Calculated properties

CaZrBi2 [R-3m], +2.4% uniaxial strain along [1-100] by r2SCAN => lowest q = 0 optical phonon frequency ν_opt (minus sign if imaginary) 85.89 cm-1
Cl1 Te4 W1 [P-1] by r²SCAN+rVV10 => energy above the convex hull 21 meV/atom, E_coh per atom 3.54 eV/atom, calculated density 6.87 g cm⁻³, spin-orbit-corrected formation energy per atom -0.235 eV/atom
B2 Fe2 Ta1 [I4/mmm] by r2SCAN => NN B–B separation 1.74 angstrom, minimum Fe–B interatomic distance 2.18 angstrom, minimum Ta–B interatomic distance 2.49 angstrom
C17H13NO4Ti [P2_1] by r²SCAN+rVV10 => V/N 9.4 Å^3/atom
TaPt5 [C2/m], +3% biaxial strain in the (001) plane by EAM (force field) => lowest q = 0 optical phonon frequency ν_opt (minus sign if imaginary) 54.03 cm-1
M-yttrium orthotantalate by Boltzmann equation in the hybrid HSE06 => κ_C/(κ_P + κ_C) at 300 K (phonon BTE, HSE06) 7.00 %, κ_lat anisotropy (most conductive over least conductive direction) at T = 300 K in HSE06 1.54, HSE06 lattice thermal conductivity along the least conductive direction at 300 K 4.19 W/mK, mean phonon Γ/ω (HSE06, 300 K) 2.2 %, orientationally averaged κ_ph at T = 300 K from the BTE with HSE06 force constants 5.56 W/mK
Cd1 F6 K2 Pb1 [P2_1/c] by r2SCAN => energy above the convex hull 17 meV/atom, E_coh per atom 3.78 eV/atom, calculated density 4.78 g cm⁻³, spin-orbit-corrected formation energy per atom -2.656 eV/atom
CeAg2ZnF8 [P-1] by r2SCAN => energy above the convex hull 70 meV/atom, E_coh per atom 4.17 eV/atom, calculated density 5.55 g cm⁻³